Computed values

When Si2Se3S (P21) is calculated with rVV10, the CBM effective mass is 0.59 m_0.
When Ga4In2Ba (No. 71) is calculated with r²SCAN, the atomic volume is 24.3 Å³/atom.
We ran HSE06 on the Au–P complex (AuSi–PSi) in Si (remark: another spin is within 0.1 eV) and found that its total magnetization for charge state q = 0 is 2 Bohr magnetons.
When Pt2PdTi2 (No. 127) is calculated with r²SCAN, the unscreened Drude ħω_p is 2.93 eV, the smallest principal value of unscreened ħω_p is 2.44 eV, the energy of the lowest plasmon mode is 10.97 eV, the solar absorptance αs (opaque) is 43 %, the luminous transmittance T_lum for a 10 nm thin film is 21 % and the hyperbolic bandwidth is 0.00 eV.
When Mg replacing Cu (MgCu) in WSnCu6Se8 (No. 216) (optimal growth conditions for forming the defect) is calculated with r2SCAN with HSE06 band edges (remark: further charges may be stable), the formation energy at the VBM for charge state +1 is 0.26 eV and the formation energy at the VBM for charge state 0 is 1.10 eV.
We ran GW (G0W0@r2SCAN) on Sc2BaSi3O10 (No. 11) and found that its calculated band gap Eg is 8.31 eV.
We ran r²SCAN on ZnPd4Ca2Si3 (No. 115) and found that its resistivity × MFP, worst axis is 21.1 ×10⁻¹⁶ Ω m².
When a random substitutional alloy of YGe1−xGax (x = 0.767) (No. 63) is calculated with r²SCAN, the mixing energy is -19.8 meV/atom, the interaction parameter Ω is -0.221 eV per shared site, the net spin magnetic moment per atom is 0.16 Bohr magnetons per atom, the D_calc is 5.61 g cm⁻³ and the excess volume over the linear Vegard interpolation between end members is -0.2 %.
We ran r2SCAN+U on VNbMnO6 (No. 29) and found that its VB effective density of states at 300 K is 3.5e+20 cm^-3, its splitting between the top valence band and the next same-spin band is 0.00 eV and its energy separation between the spin-up and spin-down valence-band maxima is 1.34 eV.
When OsKF6 (No. 166) is calculated with HSE06, the calculated band gap Eg is 3.62 eV.
We ran r2SCAN with spin–orbit coupling on Cu4KRbP2 (No. 119) and found that its hole-band spin splitting is 0.00 meV and its CB spin splitting is 0.00 meV.
When In7Pd5Sr (No. 44) is calculated with r²SCAN, the N(EF) is 0.44 per eV per atom.
When ScRh3Sn2 (P6mm) is calculated with r²SCAN, the net spin moment is 0.00 Bohr magnetons per atom.
When AgPd2NiSc4 (No. 166) is calculated with r²SCAN, the hyperbolic bandwidth is 0.00 eV and the interband ε2 averaged over 800–2500 nm is 13.
We ran HSE06 on Sc4NBrCl4 (No. 12) and found that its calculated band gap Eg is 0.00 eV.
We ran r2SCAN with HSE06 band edges on a N antisite on the Zn site (NZn) in Zn4P6ON12 (No. 217) (Δμ from equilibrium with the host's decomposition products) and found that its formation energy at the VBM for charge state +3 is 5.57 eV, its formation energy at the VBM for charge state +2 is 5.21 eV, its formation energy at the VBM for charge state +1 is 6.00 eV, its formation energy at the VBM for charge state 0 is 7.24 eV, its formation energy at the VBM for charge state -1 is 9.26 eV and its formation energy at the VBM for charge state -2 is 12.80 eV.
When CaIn2As2 (P63/mmc) is calculated with r2SCAN+rVV10 and r2SCAN, the αe is 0.167, the conduction-band polaron binding energy is 4.7 meV, the electron-polaron mass m_pol is 0.058 m_0, the Fröhlich electron-phonon coupling parameter for holes is 0.291, the binding energy of the hole polaron is 8.3 meV and the average LO phonon energy is 28 meV.
When Ag3As11 (No. 8) (under biaxial strain of +2% in the (001) plane) is calculated with PBEsol (remark: doubtful: a label or description may not fit the structure that was computed), the average of the two in-plane principal stresses (tension taken as positive) is 1.413 GPa.
We ran HSE06 with spin–orbit coupling on CB electrons in SnTiGeO6 (No. 163) and found that its thermopower S with 1e+18 carriers/cm³ at 600 K is -630 μV/K, its thermopower S with 1e+19 carriers/cm³ at 600 K is -432 μV/K, its thermopower S with 1e+20 carriers/cm³ at 600 K is -240 μV/K and its thermopower S with 1e+21 carriers/cm³ at 600 K is -86 μV/K.
We ran r2SCAN+rVV10 on Tl2C2O4 (No. 14) and found that its hull distance is 39 meV/atom, its cohesive energy (E_coh) is 5.09 eV/atom, its D_calc is 6.76 g cm⁻³ and its formation energy per atom including spin-orbit coupling is -1.108 eV/atom.
When TeSe3O (P1) is calculated with r2SCAN and r2SCAN+rVV10 (remark: signs depend on the cell's orientation), the Pockels tensor component r11 is 15.2 pm/V, the Pockels tensor component r32 is 11.0 pm/V, the Pockels tensor component r42 is 10.2 pm/V, the Pockels tensor component r22 is 5.05 pm/V, the Pockels tensor component r43 is 4.59 pm/V and the Pockels tensor component r62 is 2.38 pm/V.
We ran TM on AlTa3C2 MAX phase (at 4 gigapascals) and found that its density of states within about 0.4 eV of the Fermi energy is 0.174 states/eV per atom.
When V2CrB2 (P4/mbm) is calculated with r2SCAN with spin–orbit coupling, the anisotropy constant K is -0.19 MJ/m³ and the MAE is -0.055 meV per magnetic atom.
We ran HSE06 on CdTlAsCl6 (No. 149) and found that its calculated band gap Eg is 3.64 eV.